DFT results

cubic LuZn<sub>2</sub>In (Fm-3m) was studied in PBEsol (remark: doubtful), where its free-carrier plasma energy averaged over all directions equals 4.204 eV.